Computed values

BaCrO4 in I41/amd was studied in PBEsol, where its unit cell volume equals 415.6 Å³ and its number of formula units Z equals 4.
Within r2SCAN+rVV10, C8H5CuN7O2 in P-1 is found to have a conventional cell volume (Z = 2) of 496.8 Å³ and a volume per atom of 10.80 Å³.
Within r²SCAN, tetragonal Hg2 Mg2 Zn1 in P4/m is found to have a unit cell volume of 195.5 Å³ and a number of formula units Z of 2.
tetragonal Co1 Ti2 in I4/mcm was studied in HSE06, where its volume of the unit cell equals 175.5 Å³ and its number of formula units Z equals 4.
cubic Ge1 Mg2 O4 in Fd-3m was studied in r2SCAN+D3(BJ), where its unit cell volume equals 554.4 Å³ and its number of atoms in the cell equals 56.
Within r²SCAN, triclinic Bi1 In1 Pd4 Sb2 in P1 is found to have a volume of the unit cell (16 atoms) of 334.4 Å³ and a volume per atom of 20.90 Å³.
Within rev-vdW-DF2, rhombohedral Sb2 Se2 Te1 in R3m is found to have a volume of the conventional unit cell (hexagonal axes, 15 atoms) of 432.6 Å³.
Within PET-OMat-S (machine-learned potential), rhombohedral Cs2 O1 in R-3m is found to have a unit cell volume (hexagonal axes, 9 atoms) of 352.4 Å³.
MgTiF6 in R-3 was studied in PET-OMat-S (machine-learned potential) (remark: doubtful: this method may have relaxed the cell to another structure than the given one), where its cell volume V (hexagonal axes) equals 353.1 Å³ and its number of formula units Z equals 3.
Within MACE-MPA-0 (machine-learned potential), rhombohedral Co2 La2 Si1 in R-3m is found to have a unit-cell volume (hexagonal axes, Z = 3) of 341.3 Å³.
rhombohedral Er1 O2 Rb1 in R-3m was studied in r2SCAN+rVV10, where its volume of the unit cell (hexagonal axes, Z = 3) equals 196.8 Å³ and its volume per atom equals 16.40 Å³.
Within PBEsol, gamma-Zn3P2O8 in P21/c is found to have a conventional cell volume of 320.5 Å³ and a number of atoms in the cell of 26.